We ran r2SCAN+rVV10 with HSE06 band edges on a Si dopant on an Al site (Si(Al)) in SrAl2Se4 in #66 (remark: further charges may be stable) and found that its 300 K emission peak width (FWHM) for capture of a VBM hole by the 0 charge state is 0.48 eV. We ran r2SCAN+rVV10 with HSE06 band edges on a Cd antisite on the Y site (Cd(Y)) in CsYCdSe3 in #63 and found that its emission bandwidth at room temperature for electron capture by a center of charge 0 is 0.50 eV. We ran r2SCAN with HSE06 band edges on a vacancy on the Mo sublattice (V(Mo)) in majindeite (Mg2Mo3O8) and found that its 300 K emission peak width (FWHM) for capture of a VBM hole by the -1 charge state is 0.48 eV. When a Ce-on-Ag substitution in AgMg2InS4 in I-42m, tetragonal is calculated with r2SCAN with HSE06 band edges (remark: further charges may be stable), the 300 K emission peak width (FWHM) for capture of a VBM hole by the +1 charge state is 0.28 eV. When a vacancy on the Na sublattice (V(Na)) in Na2HfSi2O7 in #2 (Wyckoff site 2i, x = 0.24, y = 0.39, z = 0.11) is calculated with r2SCAN with HSE06 band edges (remark: further charges may be stable), the emission bandwidth at room temperature for electron capture by a center of charge 0 is 0.84 eV. When a N dopant on an O site (N(O)) in AlSiO3 in #162 is calculated with r2SCAN with HSE06 band edges (remark: further charges may be stable), the emission bandwidth at room temperature for electron capture by a center of charge 0 is 0.78 eV. We ran r2SCAN with HSE06 band edges on a native Sc interstitial (Sc(i)) in thortveitite-type scandium disilicate (remark: further charges may be stable) and found that its 300 K emission peak width (FWHM) for capture of a VBM hole by the +2 charge state is 0.72 eV. When a C dopant on an O site (C(O)) in Pd(NO3)2 (palladium(II) nitrate) in #14 (reduced coordinates (0.33, 0.19, 0.96), position 4e) is calculated with r2SCAN+rVV10 with HSE06 band edges, the 300 K emission peak width (FWHM) for capture of a VBM hole by the -1 charge state is 0.44 eV. We ran r2SCAN with HSE06 band edges on Sc on Nb's site in wolframite-type ScNbO4 in P2/c (remark: further charges may be stable) and found that its emission bandwidth at room temperature for electron capture by a center of charge -1 is 0.67 eV. We ran r2SCAN+rVV10 with HSE06 band edges on an O dopant on a Sb site (O(Sb)) in Ga7AlSb8 in #216 (reduced coordinates (0.37, 0.37, 0.37), position 16e) (remark: further charges may be stable) and found that its emission bandwidth at room temperature for electron capture by a center of charge +1 is 0.25 eV. When a Na dopant on a Ga site (Na(Ga)) in GaN (gallium(III) nitride) is calculated with DD-RSH-CAM, the emission bandwidth at room temperature for electron capture by a center of charge -1 is 0.50 eV. We ran r2SCAN with HSE06 band edges on a Be dopant on an Al site (Be(Al)) in rhombohedral aluminium fluoride (remark: further charges may be stable) and found that its emission bandwidth at room temperature for electron capture by a center of charge 0 is 0.94 eV.